DFT results

cubic Ac2RuZn (Fm-3m, cubic) / r2SCAN meta-GGA / unit-cell volume (16 atoms) 430.1 Å³
Tl3TaS4 (I-43m) / r2SCAN meta-GGA / unit-cell volume (16 atoms) 465.0 Å³
rhombohedral CdZnO2 (R3m, rhombohedral) / AM05 / unit cell volume (hexagonal axes) 168.2 Å³ / number of formula units Z 3
Ti9PbSi2C6 (P-3m1) / r2SCAN meta-GGA / unit cell volume (Z = 1) 226.6 Å³
tetragonal Sc3MgGa2 (P4/mmm, tetragonal) / PET-OMAD-S (machine-learned potential) / unit-cell volume (Z = 1) 117.2 Å³
rhombohedral NbMoCN (R3m, rhombohedral) / DFT (PBEsol) / volume of the conventional unit cell (hexagonal axes) 127.0 Å³ / number of formula units Z 3
orthorhombic Ti5Be2B8 (Amm2, orthorhombic) / r2SCAN meta-GGA / unit-cell volume (Z = 2) 268.5 Å³
rhombohedral Cd3In (R-3m, rhombohedral) / r2SCAN+rVV10 / unit cell volume (hexagonal axes, 12 atoms) 269.6 Å³ / volume per atom 22.47 Å³